MACE-MPA-0 (machine-learned potential) gives Ti₃Mo₂WGe₂Si (#38) a unit cell volume (Z = 2) of 280.3 Å³.

r²SCAN+rVV10 gives SrIn2Bi2 (Cmcm) a unit cell volume of 618.4 Å³ and a number of atoms in the cell of 20.

r²SCAN+rVV10 predicts that RbLuS₂ (#194) has a unit cell volume (8 atoms) of 207.4 Å³.

r²SCAN+rVV10 gives Sc₄RhNi₂Zn (#166) a unit cell volume (hexagonal axes) of 393.5 Å³ and a number of formula units Z of 3.